Q: What does PBE+D3 give for A15 Nb3Ir?
A: The volume of the conventional unit cell (Z = 2) is 133.4 Å³.

Task: estimate the DFT-LDA result for ScBrCl2 in P1.
Answer: volume of the conventional unit cell 200.7 Å³ and number of atoms in the cell 8